| Crystal | Symmetry | Case | Theory | Mean O 1s BE (HSE06 with a core hole) [eV] |
|---|---|---|---|---|
| monoclinic Fe2Sb4O(CO2)4F24 | No. 5 | element: O | HSE06, with a core hole and no reference | 529.17 |